We ran r2SCAN0 on ScGe$_2$SbTe$_5$ (P3m1) (at p = 1 GPa) (remark: doubtful) and found that its calculated band gap is 1.13 eV.

We ran DFT (r2SCAN) on Ba$_7$In$_2$P$_2$ (Cmmm) and found that its avg. Bader charge (Ba) is 1.05 e, its avg. Bader charge (In) is -1.70 e and its avg. Bader charge (P) is -1.97 e.